DFT results

crystal	space group	functional	remark	result
MoNbPd$_{4}$	#47	r2SCAN+SOC	-	cell volume V (6 atoms) 91.06 Å³; volume per atom 15.18 Å³
SbAsTe$_{3}$	#12	rVV10	-	cell volume V (20 atoms) 653.2 Å³
CaHgSn	#186	PBE	-	cell volume V (Z = 2) 162.6 Å³; volume per atom 27.10 Å³
MnWP$_{2}$	#194	r2SCAN-L	doubtful	cell volume V (8 atoms) 110.6 Å³
Na$_{4}$Ag$_{3}$PbF$_{12}$	#204	r²SCAN	-	cell volume V (40 atoms) 545.2 Å³; volume per atom 13.63 Å³
Al$_{3}$AsSb$_{2}$	#156	PET-OMAD-S (machine-learned potential)	-	cell volume V 161.9 Å³; number of formula units Z 1
Hf3Zr2S2Se8	Cm	MACE-MPA-0+D3(BJ) (machine-learned potential)	-	cell volume V (30 atoms) 707.6 Å³; volume per atom 23.59 Å³
Sn$_{5}$SSe$_{3}$Te	#160	r²SCAN	-	cell volume V (hexagonal axes) 845.7 Å³; number of formula units Z 3; volume per atom 28.19 Å³
CaZnBi$_{2}$	#129	r2SCAN+rVV10	-	cell volume V 216.5 Å³; number of atoms in the cell 8
ScMg$_{3}$	#38	r²SCAN	-	cell volume V 742.1 Å³; number of formula units Z 8
La$_{2}$NiIr	#8	optB88-vdW	-	cell volume V 214.3 Å³; number of atoms in the cell 8; volume per atom 26.79 Å³
RhSi2	Fm-3m	r²SCAN	-	cell volume V (Z = 4) 179.8 Å³; volume per atom 14.98 Å³